Computed values

AgZn2GaO4 [I-42m] by HSE06 hybrid DFT -> unit-cell volume 203.4 Å³, number of atoms in the cell 16
zinc-blende GaP [F-43m] by SCAN -> unit cell volume (Z = 4) 161.9 Å³, volume per atom 20.24 Å³
SrGaBS4 [P4/nbm] by MACE-MPA-0 (machine-learned potential) -> volume of the conventional unit cell 315.4 Å³, number of atoms in the cell 14, volume per atom 22.53 Å³
CsRbO [R-3m] by rev-vdW-DF2 -> volume of the conventional unit cell (hexagonal axes, Z = 6) 564.5 Å³
Ti2HgBr4 [C2/m] by PET-OMat-S (machine-learned potential) (remark: doubtful: it relaxed to a cell whose proportions differ from the given one's by over 8%) -> unit cell volume (14 atoms) 472.4 Å³
ordered CdTe0.75S0.25 [P-43m] by Stillinger-Weber (force field) -> unit-cell volume 252.1 Å³, number of atoms in the cell 8
Mg2SnS2Cl4 [P-3m1] by r2SCAN+rVV10 -> unit cell volume (Z = 1) 203.3 Å³, volume per atom 22.59 Å³
I8Br3Cl [P1] by r2SCAN+D3(BJ) -> volume of the conventional unit cell 481.1 Å³, number of atoms in the cell 12, volume per atom 40.09 Å³
CsPtO2 [Cmcm] by r2SCAN+rVV10 -> unit cell volume 381.0 Å³, number of formula units Z 4
Li2AsPSe4 [Cm] by PET-OMat-S (machine-learned potential) -> unit-cell volume (Z = 2) 349.0 Å³, volume per atom 21.82 Å³
MnPb2 [I4/mcm] by DFT (PBEsol) -> unit cell volume 272.2 Å³, number of formula units Z 4, volume per atom 22.68 Å³
MgZn2BeO4 [I-42m] by r2SCAN meta-GGA -> unit-cell volume 165.3 Å³, number of atoms in the cell 16
SrYPd4C4 [F222] by revPBE -> conventional cell volume (Z = 4) 607.0 Å³
CaRhCoP2 [I-4m2] by r2SCAN meta-GGA -> unit-cell volume (Z = 2) 149.9 Å³
AgGaSbCl [R3m] by DFT (PBE) -> volume of the unit cell (hexagonal axes, 12 atoms) 353.1 Å³, volume per atom 29.43 Å³
CsNb30C15O6 [C2/m] by r2SCAN meta-GGA -> volume of the conventional unit cell (Z = 2) 1513 Å³
CsRb2Ge2Br7 [C2/m] by r2SCAN+rVV10 -> unit-cell volume (Z = 2) 841.7 Å³
Tl2SeSO5 [P1] by HSE06 hybrid DFT -> unit cell volume 186.8 Å³, number of formula units Z 1
TaSi [Pnma] by MACE-MPA-0 (machine-learned potential) -> conventional cell volume 120.5 Å³, number of atoms in the cell 8, volume per atom 15.06 Å³
Nb3In [Pm-3n] by MS0 -> volume of the unit cell (Z = 2) 147.8 Å³
HoMnPS [P3m1] by r2SCAN+rVV10 -> volume of the unit cell (16 atoms) 345.6 Å³, volume per atom 21.60 Å³
K2CuBi [Amm2] by r2SCAN+rVV10 -> cell volume (16 atoms) 530.1 Å³
InGaS2 [P3m1] by rev-vdW-DF2 -> cell volume V 192.4 Å³, number of atoms in the cell 8
MgLa2PbO6 [R-3] by HSE06 hybrid DFT -> volume of the conventional unit cell (hexagonal axes, Z = 3) 404.3 Å³, volume per atom 13.48 Å³